DFT (r2SCAN) run on AgIr4La2Ge3 [No. 115] finished: field gradient Vzz (La) = 5.14 ×10²¹ V/m², field gradient's asymmetry (La) = 0.68, quadrupole coupling size (La) = 25.6 MHz, highest NQR line (La) = 5.22 MHz, field gradient's asymmetry (Ag) = 0.00
DFT (r2SCAN) run on HfCu2TeSeS [No. 12], at a temperature of 300 K finished: lattice thermal conductivity (a) = 2.2 W/(m K), lattice thermal conductivity (b) = 4.5 W/(m K), lattice thermal conductivity (c) = 1.3 W/(m K)
DFT (r2SCAN) run on sibirskite (CaBO3H) finished: energy of formation = -2.58 eV per atom
DFT (r2SCAN) run on Sc2TiNi3 [Immm] finished: shear modulus = 43.3 GPa, Young's modulus = 116 GPa, Poisson ratio = 0.34, density = 5.71 g/cm³, hydrostatic bulk modulus = 123 GPa, universal anisotropy index = 0.90
DFT (r2SCAN) run on iron monoaluminide [No. 123] finished: rms displacement along one axis at 0 K (Fe) = 0.044 Å, rms displacement along one axis at 0 K (Al) = 0.050 Å
DFT (r2SCAN) run on KCdO3C3N3 [No. 62] finished: field gradient Vzz (K) = -0.86 ×10²¹ V/m², field gradient's asymmetry (K) = 0.81, quadrupole coupling size (K) = 1.25 MHz, highest NQR line (K) = 0.690 MHz, field gradient Vzz (Cd) = -6.56 ×10²¹ V/m², field gradient's asymmetry (Cd) = 0.92
r²SCAN+U shifted to the HSE06 gap run on Na2ScCrF8 [Cmmm] finished: refractive index at long wavelengths = 1.45, electronic permittivity = 2.09, refractive index at 589 nm = 1.46, birefringence at long wavelengths = 0.075, birefringence at 589 nm = 0.078, Abbe number = 73
DFT (r2SCAN) run on CaLa2In2 [P4/mbm] finished: states at the Fermi level = 0.74 per eV per atom
DFT (r2SCAN) run on Ga3Ta4Hf2C3 [No. 15] finished: field gradient Vzz (Hf) = 5.37 ×10²¹ V/m², field gradient's asymmetry (Hf) = 0.47, quadrupole coupling size (Hf) = 438 MHz, highest NQR line (Hf) = 91.6 MHz
DFT (r2SCAN) run on Hf2ScN3 [No. 164] finished: bulk modulus = 256 GPa
r²SCAN with HSE06 band edges run on tetragonal zirconia, Pd-for-Zr substitution, optimal growth conditions for forming the defect finished: formation energy with Fermi level at valence band top (charge +4) = -2.24 eV, formation energy with Fermi level at valence band top (charge +1) = 1.25 eV, formation energy with Fermi level at valence band top (charge 0) = 2.40 eV, formation energy with Fermi level at valence band top (charge -2) = 7.92 eV, formation energy with Fermi level at valence band top (charge -3) = 11.82 eV
DFT (r2SCAN) run on V4Bi6CaO20 [No. 2] finished: elastic constant (C24) = 5.4 GPa, elastic constant (C25) = 2.6 GPa, elastic constant (C26) = 0.3 GPa, elastic constant (C34) = 7.7 GPa, elastic constant (C35) = -5.5 GPa, elastic constant (C36) = 8.8 GPa
HSE06+D3 run on BrI [No. 63] finished: mean electron mass = 0.71 electron masses
DFT (r2SCAN) run on largely disordered HfLu electrode on a-HfO2 (remark: a learned potential made the glass; this method failed its lab check) finished: effective work function = 3.425 eV
Stillinger-Weber (force field) run on Hg3ZnSe4 [R3m], -1% biaxial strain in the (11-20) plane finished: energy relative to the unstrained cell = 1.489 meV/atom, mean in-plane stress, positive in tension = -0.896 GPa
r²SCAN with HSE06 band edges run on La3Ga5SnO14 [P321], Cr on Sn's site, in the growth that favours it most (remark: By its imaginary polar vibration the perfect crystal would distort at 0 K, and these numbers are for the undistorted form) finished: formation energy with Fermi level in mid gap = 0.30 eV
DFT (r2SCAN) run on CrIrGa2 [Fm-3m] finished: electrons per atom (filled shells, Cr 3d) = 5.1, band centre from the Fermi level (filled shells, Cr 3d) = -2.70 eV, electrons per atom (filled shells, Ir 5d) = 8.1, band centre from the Fermi level (filled shells, Ir 5d) = -3.57 eV, electrons per atom (filled shells, Ga 4s) = 1.0, band centre from the Fermi level (filled shells, Ga 4s) = -8.19 eV
DFT-PBEsol run on Rh3Y2Si [No. 166] finished: density of states within about 0.2 eV of the Fermi level = 0.510 states/eV per atom, shear modulus (Hill average) = 61.90 GPa, Young's modulus (Hill average) = 164.4 GPa, elastic constant C11 = 274.6 GPa, elastic constant C12 = 85.08 GPa, elastic constant C13 = 106.9 GPa
DFT (r2SCAN) run on chromium aluminum carbide MAX phase [No. 194] finished: mean on site force constant (Cr) = 259 N/m, mean on site force constant (Al) = 131 N/m, mean on site force constant (C) = 272 N/m
DD-RSH-CAM run on 4H-silicon carbide, Cu-for-C substitution, crystallographic site 2a located at 0, 0, 0.19 (remark: further charges may be stable) finished: transition level above valence band (0/-1) = 2.81 eV, transition level below conduction band (0/-1) = 0.55 eV, transition level above valence band (-1/-2) = 3.24 eV, transition level below conduction band (-1/-2) = 0.12 eV
r²SCAN+rVV10 with HSE06 band edges run on P-4m2 HgCdTe2(001) [zincblende (100)] on Fm-3m Li3Sb(100) finished: valence offset (film less substrate) = -0.93 eV, conduction offset (film less substrate) = -1.53 eV
DFT (r2SCAN) run on BiPd3 [No. 139] finished: states at the Fermi level = 0.36 per eV per atom
DFT (r2SCAN) run on Tb3O2(SeO3)2Cl [Pnma] finished: field gradient Vzz (Se) = -35.9 ×10²¹ V/m², field gradient's asymmetry (Se) = 0.06, field gradient Vzz (Cl) = -2.44 ×10²¹ V/m², field gradient's asymmetry (Cl) = 0.20, quadrupole coupling size (Cl) = 4.82 MHz, highest NQR line (Cl) = 2.43 MHz
DFT (r2SCAN) run on LiTaSeS [P63mc] finished: quadrupole coupling size (S) = 3.15 MHz, highest NQR line (S) = 1.57 MHz